formula & space group & system & method & remark & result \\
\hline
PbMoSbO4 & P42/m & - & r2SCAN+U+rVV10 & - & magnetic moment per atom 0.0 μB/atom \\
MnFe(PO4)2 & Pmc21, No. 26 & - & r2SCAN+U and HSE06 & - & electronic dielectric constant 3.59; ionic dielectric constant 6.22; refraction index 1.89; birefringence 0.104; R (below Eg) 0.096; αel 15.1 Å³ per formula unit \\
Rb3CaV2F9 & P-3m1, No. 164 & - & r2SCAN+U & - & shortest V–F bond length 2.07 angstrom; shortest Ca–F bond length 2.22 angstrom; shortest Rb–F bond length 2.98 angstrom \\
Sm3Rh2 & R-3, No. 148 & - & r²SCAN & - & electron–phonon coupling constant λ 0.53; relative contribution of the three lowest phonon branches to λ 18 %; Tc (superconducting, no 4f moments) 0.80 K; anisotropic superconducting Tc neglecting 4f magnetic moments 0.84 K; Tc (McMillan, no 4f moments) 0.91 K; Tc (Allen-Dynes, no 4f moments) 0.93 K \\
Mg3(BO3)(OH)3 & P63/m & - & r²SCAN & - & shear modulus 66.2 GPa; elastic modulus (E) 166 GPa; Poisson's ratio 0.26; D_calc 2.74 g/cc; bulk modulus (K) 113 GPa; universal elastic anisotropy (AU) 0.39 \\
P63/m Ba4Ta2O9(10-10) on Fddd InOF(101) & - & - & r2SCAN+rVV10 with HSE06 band edges & - & valence band discontinuity ΔEv (positive if higher in Ba4Ta2O9) 1.96 eV; conduction band discontinuity ΔEc (positive if higher in Ba4Ta2O9) 4.41 eV \\
Zr4S4Se3Te & P3m1 & - & HSE06+D3(BJ) & doubtful: it includes the strain energy of another functional's geometry & E_form -1.6 eV atom⁻¹ \\
Ge6SSe4Te & P3m1, No. 156 & - & GGA-PBEsol & - & min. optical phonon freq. at Γ (imag. as negative) 38.43 1/cm; orientation-averaged phonon thermal conductivity at 300 K 1.593 W/mK; lattice contribution to the thermal conductivity normal to the c axis at 300 K 1.776 W/mK; lattice thermal conductivity in the c direction at 300 K 1.228 W/mK; Tr(κL)/3 at 300 K with zero isotopic mass variance 1.606 W/mK \\
V(SeO3)2 & P21/c & - & r2SCAN+U & - & electron effective mass m* 2.20 m0 \\
Ba2IrZnO6 & Fm-3m, No. 225 & - & optB88-vdW & not the ground state & E_form -2.2 eV atom⁻¹ \\
La2CoGaSn & P4/mmm, No. 123 & - & r²SCAN & - & (ρλ)_max (worst transport axis) 28.4 ×10⁻¹⁶ Ω m² \\
Al4TiO8 & C2/m & N on O's site, site 4i at 0.44 0 0.08 & r2SCAN with HSE06 band edges & further charges may be stable & (0/−) defect level above the top of the valence band 2.05 eV; (0/−) defect level below the bottom of the conduction band 2.12 eV \\
Lu2Ni3Si5 & Ibam, No. 72 & - & r²SCAN & - & absorptive part ε2 of the interband dielectric function averaged from 800 to 2500 nm 36 \\
PdPtAuZn & P4/mmm & 2 + 2 superlattice & PET-MAD-S 1.6 (machine-learned potential) & - & E_form -0.3 eV atom⁻¹ \\
TiPt5As & P4/mmm, No. 123 & - & r²SCAN & - & calculated E_gap with SO coupling 0.00 eV \\
CaTiSi2O7 & C2 & - & HSE & - & calculated E_gap 4.9 eV \\